DFT results

Crystal; Symmetry; Theory; Result; lab value
triclinic C₁₂H₁₉N₃O₂; P-1; r2SCAN+rVV10 shifted to the HSE06 gap; "static refractive index n(0) 1.63; high-frequency dielectric constant 2.65; index of refraction at 589 nm 1.64; Δn (long-wavelength limit) 0.155; birefringence at a wavelength of 589 nm 0.167; Abbe value 53"; -
SrAg(SO4)2; P-1; r2SCAN shifted to the HSE06 gap; "static refractive index n(0) 1.90; high-frequency dielectric constant 3.62; index of refraction at 589 nm 2.42; Δn (long-wavelength limit) 0.337; birefringence at a wavelength of 589 nm 1.222; photon energy hν at the 1 per micron onset of direct absorption 2.15 eV"; -
orthorhombic KBaI₂Br; Cmcm; r2SCAN+rVV10 shifted to the HSE06 gap; "static refractive index n(0) 1.80; high-frequency dielectric constant 3.25; index of refraction at 589 nm 1.85; Δn (long-wavelength limit) 0.040; birefringence at a wavelength of 589 nm 0.047; Abbe value 27"; -
MnGe2Cl6; C2/m; r2SCAN+U+rVV10 shifted to the HSE06 gap; "static refractive index n(0) 2.10; high-frequency dielectric constant 4.42; index of refraction at 589 nm 2.18; Δn (long-wavelength limit) 0.119; birefringence at a wavelength of 589 nm 0.134; Abbe value 21"; -
beta-copper pyrovanadate; -; r2SCAN shifted to the HSE06 gap; "static refractive index n(0) 2.09; high-frequency dielectric constant 4.36; index of refraction at 589 nm 2.17; Δn (long-wavelength limit) 0.242; birefringence at a wavelength of 589 nm 0.282; Abbe value 18"; refractive index = 2.055 (β, at 589 nm)